DFT-r2SCAN run on YbSnCl4 (P2/m) finished: volume of the conventional unit cell = 180.4 Å³, number of atoms in the cell = 6
PBE+U run on BeCo2O4 (Fd-3m) finished: volume of the conventional unit cell = 462.0 Å³, number of formula units Z = 8